Computed values

When NaCu2RuCl8 (space group P-1) is calculated with r2SCAN+U+rVV10, the conventional cell volume (Z = 1) is 265.7 Å³.

We ran r²SCAN on Mg2HgZnSe4 (space group R3m, no. 160) and found that its unit-cell volume (hexagonal axes) is 628.1 Å³, its number of formula units Z is 3 and its volume per atom is 26.17 Å³.

We ran GGA-PBEsol on Heusler MnCo2Ge and found that its cell volume is 182.1 Å³, its number of formula units Z is 4 and its volume per atom is 11.38 Å³.

When FeSi-type RuSi is calculated with PET-OMat-S (machine-learned potential), the unit cell volume (8 atoms) is 106.1 Å³.